crystal  symmetry  method  remark  net moment [μB per formula unit]
Co1 Ti1  P4/nmm  DFT (PBEsol)  another spin order may be lower  0.99